r2SCAN meta-GGA gives arsenopyrite-type AsRuS a volume of 16 Å³/atom.
r2SCAN+U+rVV10 gives MnSnF6 (space group R-3) a density of 4.41 g/cm³ and an energy above competing phases of -84 meV/atom. In experiments on MnSnF6 (R-3), the density is 3.99 g/cm³ (LiSbF6 type, from X-ray cell).
PET-OMat-S (machine-learned potential) predicts that N2SiZn (space group No. 156) has an elastic constant C44 of 72.77 GPa, a Poisson's ratio (Hill average) of 0.265, a longitudinal speed of sound in a polycrystal of 7.754 km/s, a transverse speed of sound in a polycrystal of 4.383 km/s and an elastic Debye temperature of 657.2 K.
PBEsol, of the electrons alone predicts that F6Rb2Si (space group No. 164) has a refractive index of 1.441 and a birefringence of 0.018. Measurements on F6Rb2Si (Fm-3m) find a refractive index of 1.3534 (at 589 nm).
linear response in PBEsol predicts that RaIrSb (space group P213) has an electron-phonon coupling λ of 0.19.
r2SCAN meta-GGA gives AgF6Ti (space group No. 2) a density of 4.04 g/cm³, an energy above competing phases of -6 meV/atom and a cohesive energy of 4.37 eV/atom.
r2SCAN meta-GGA predicts that Ca5Sn3Sr (space group No. 44) has a net magnetic moment of 0.0 μB/atom.
EAM (force field) predicts that AgAl3Cu (space group No. 156) has an elastic constant C11 of 55.99 GPa, an elastic constant C12 of 94.13 GPa, an elastic constant C13 of 60.79 GPa, an elastic constant C33 of 118.3 GPa and an elastic constant C44 of 5.51 GPa.
MACE-MPA-0 (machine-learned potential) predicts that C2NbZr (space group No. 59) (superlattice with 2/2 periodicity) has a shear modulus (Hill average) of 178.8 GPa, a Young's modulus (Hill average) of 446.8 GPa, a Poisson's ratio (Hill average) of 0.249, a longitudinal speed of sound in a polycrystal of 8.707 km/s, a transverse speed of sound in a polycrystal of 5.033 km/s and an elastic Debye temperature of 721.8 K. When Zr0.5Nb0.5C (alloy, Fm-3m) is measured, the Young's modulus is 451 GPa (before irradiation).
GGA-PBE predicts that Cr2MnS6Sr (space group No. 12) has a volume of 22 Å³/atom.
r2SCAN meta-GGA gives BiPtTe (space group No. 156) a shear modulus of 15 GPa and a Young's modulus of 40 GPa.
PBE+U gives layered perovskite O4Sr2V a formation energy of -2.9 eV/atom.